Computed values

| Compound | Space group | Theory | Volume of the unit cell (hexagonal axes) [Å³] | Number of formula units Z |
|---|---|---|---|---|
| BaPtCuAl | R3m | r2SCAN meta-GGA | 281.8 | 3 |